At the r2SCAN level, Fe$_{15}$ZnAl$_{4}$ in P4/mmm shows a magnetic moment per formula unit of 36.57 μB.